Computed values

Na2Ni2O5 (P1) | r²SCAN+U | volume of the unit cell (18 atoms): 191.7 Å³